DFT results

With r²SCAN with HSE06 band edges, we obtain for a crystalline ZrC/amorphous ZrO₂ gate stack (remark: a learned potential made the glass; doubtful) a Schottky barrier to the valence band of 3.323 eV.

With r²SCAN with hybrid band edges, we obtain for amorphous Y0.6Ge0.4O1.7 on 4H-SiC (remark: a learned potential made the glass) a hole tunneling barrier of 2.20 eV.